KPt2Ge2 in No. 139; r2SCAN meta-GGA; magnetic moment: 0.00 μB per formula unit
KGdTe2 in No. 166; PBEsol+SOC (remark: other calculations of this phase find no net moment); magnetic moment: 6.95 μB per formula unit
MnNi2SnN in No. 123; MS0 (remark: another spin order may be lower); magnetic moment: 2.44 μB per formula unit
Ti7Bi in I4/mmm; r2SCAN+rVV10; magnetic moment: 0.00 μB per formula unit
CoNi2GeAl2 in P4mm; DFT (PBE) (remark: another spin order may be lower); magnetic moment: 0.58 μB per formula unit
CO2 in No. 5; optB86b-vdW; magnetic moment: 0.00 μB per formula unit
K2MgRh2O6 in R-3; r2SCAN meta-GGA; magnetic moment: 2.00 μB per formula unit
Ti2RuSn in No. 216; DFT (PBE); magnetic moment: 2.0 μB per formula unit
Ba2NbO4 in No. 139; r2SCAN meta-GGA; magnetic moment: 0.00 μB per formula unit
Sc3Fe2Ge3 in No. 63; r2SCAN meta-GGA; magnetic moment: 0.00 μB per formula unit
CsCuCoF7 in No. 7; r2SCAN+U; magnetic moment: 0.00 μB per formula unit
half-Heusler YPdBi in F-43m; r2SCAN meta-GGA; magnetic moment: 0.00 μB per formula unit
RaAc2S4 in I-42d; r2SCAN meta-GGA; magnetic moment: 0.00 μB per formula unit
Li2CrO4 in No. 148; r2SCAN+U; magnetic moment: 0.00 μB per formula unit
ZnGa2SiAs4 in No. 121; r2SCAN meta-GGA; magnetic moment: 0.00 μB per formula unit
FeCu2Pt in No. 123; BEEF-vdW (remark: another spin order may be lower); magnetic moment: 3.48 μB per formula unit